Calculated properties

Task: estimate the PET-OMAD-S (machine-learned potential) result for α-quartz GeO₂ (space group P3₂21).
Answer: volume of the conventional unit cell 122.5 Å³ and number of atoms in the cell 9

Task: estimate the r²SCAN+rVV10 result for Ag₁₄Te (silver telluride) (space group P4/nmm).
Answer: unit cell volume (30 atoms) 534.3 Å³ and volume per atom 17.81 Å³

Q: What does HSE12 give for ScCuPb intermetallic (space group P6₃mc)?
A: The volume of the unit cell is 120.5 Å³ and the number of atoms in the cell is 6.

Q: What does DFT-r2SCAN give for ScTi₄N₅ (scandium titanium nitride) (space group Immm)?
A: The unit cell volume (Z = 2) is 196.0 Å³.